[r²SCAN] Bi3AuO6 (Cmc21): distance to the convex hull = 54 meV/atom, atomisation energy per atom = 3.72 eV atom⁻¹, volumetric mass density = 9.40 g/cm³, formation energy per atom including spin-orbit coupling = -0.862 eV atom⁻¹